First-principles data

## L12 Ni3Ge
r2SCAN meta-GGA results
Ni RMS displacement per axis at 298 K: 0.070 angstrom
Ge RMS displacement per axis at 298 K: 0.067 angstrom

## BiSbSe3 [#62]
r2SCAN+rVV10 results
Bi RMS displacement per axis at 298 K: 0.130 angstrom
Sb RMS displacement per axis at 298 K: 0.133 angstrom
Se RMS displacement per axis at 298 K: 0.126 angstrom

## wurtzite AlN [P63mc]
r2SCAN meta-GGA results
Al RMS displacement per axis at 298 K: 0.055 angstrom
N RMS displacement per axis at 298 K: 0.058 angstrom

## cubic cadmium thioindate
r2SCAN meta-GGA results
Cd RMS displacement per axis at 298 K: 0.112 angstrom
In RMS displacement per axis at 298 K: 0.107 angstrom
S RMS displacement per axis at 298 K: 0.098 angstrom

## Ba2Cu3O5 [Cmmm]
r2SCAN meta-GGA results
Ba RMS displacement per axis at 298 K: 0.081 angstrom
Cu RMS displacement per axis at 298 K: 0.077 angstrom
O RMS displacement per axis at 298 K: 0.095 angstrom

## SrCuSeF [#129]
r2SCAN meta-GGA results
Sr RMS displacement per axis at 298 K: 0.093 angstrom
Cu RMS displacement per axis at 298 K: 0.162 angstrom
Se RMS displacement per axis at 298 K: 0.104 angstrom
F RMS displacement per axis at 298 K: 0.101 angstrom

## barium pyroborate (Ba2B2O5) [#14]
r2SCAN meta-GGA results
Ba RMS displacement per axis at 298 K: 0.100 angstrom
B RMS displacement per axis at 298 K: 0.098 angstrom
O RMS displacement per axis at 298 K: 0.120 angstrom

## Ba4AgSb3O12 [#229]
r2SCAN meta-GGA results
Ag RMS displacement per axis at 298 K: 0.075 angstrom
Ba RMS displacement per axis at 298 K: 0.087 angstrom
Sb RMS displacement per axis at 298 K: 0.059 angstrom
O RMS displacement per axis at 298 K: 0.112 angstrom

## RbBi2 [#227]
r2SCAN+rVV10 results
Rb RMS displacement per axis at 298 K: 0.150 angstrom
Bi RMS displacement per axis at 298 K: 0.126 angstrom

## SrLaAsTe [R3m]
r2SCAN+rVV10 results
Sr RMS displacement per axis at 298 K: 0.098 angstrom
La RMS displacement per axis at 298 K: 0.088 angstrom
As RMS displacement per axis at 298 K: 0.091 angstrom
Te RMS displacement per axis at 298 K: 0.095 angstrom

## SrCrF5 [C2/c]
r2SCAN+U results
Sr RMS displacement per axis at 298 K: 0.091 angstrom
Cr RMS displacement per axis at 298 K: 0.082 angstrom
F RMS displacement per axis at 298 K: 0.157 angstrom

## BaCaMn2O5 [#123]
r2SCAN+U results
Ba RMS displacement per axis at 298 K: 0.073 angstrom
Ca RMS displacement per axis at 298 K: 0.071 angstrom
Mn RMS displacement per axis at 298 K: 0.057 angstrom
O RMS displacement per axis at 298 K: 0.079 angstrom

## barium indium oxide (Ba2In2O5) [#46]
r2SCAN meta-GGA results
Ba RMS displacement per axis at 298 K: 0.088 angstrom
In RMS displacement per axis at 298 K: 0.078 angstrom
O RMS displacement per axis at 298 K: 0.102 angstrom

## MgAl10O16 [#160]
r2SCAN meta-GGA results
Mg RMS displacement per axis at 298 K: 0.064 angstrom
Al RMS displacement per axis at 298 K: 0.057 angstrom
O RMS displacement per axis at 298 K: 0.062 angstrom

## Gd3ZnAlS7 [#173]
r2SCAN meta-GGA results
Gd RMS displacement per axis at 298 K: 0.094 angstrom
Zn RMS displacement per axis at 298 K: 0.124 angstrom
Al RMS displacement per axis at 298 K: 0.089 angstrom
S RMS displacement per axis at 298 K: 0.094 angstrom

## Cs2LiRuCl6 [#164]
r2SCAN+rVV10 results
Cs RMS displacement per axis at 298 K: 0.156 angstrom
Li RMS displacement per axis at 298 K: 0.174 angstrom
Ru RMS displacement per axis at 298 K: 0.114 angstrom
Cl RMS displacement per axis at 298 K: 0.140 angstrom